First-principles data

Q: What does r²SCAN+SOC give for FeLuB4 [Pbam]?
A: The magnetocrystalline anisotropy constant is 0.88 MJ/m³ and the MAE is 0.30 meV per magnetic atom.

Q: What does r²SCAN+SOC give for Al2Ir2NiFeV2 [P-4m2]?
A: The magnetocrystalline anisotropy constant is 0.78 MJ/m³, the MAE is 0.13 meV per magnetic atom, the magnetic hardness parameter is 4.86 and the magnetic polarization J (spin only) is 0.20 T.

Q: What does r²SCAN+SOC give for Au2V [Immm]?
A: The magnetocrystalline anisotropy constant is 3.47 MJ/m³ and the MAE is 1.1 meV per magnetic atom.

Q: What does r²SCAN+SOC give for MnIr3 [I4/mmm]?
A: The magnetocrystalline anisotropy constant is -5.23 MJ/m³ and the MAE is -1.8 meV per magnetic atom.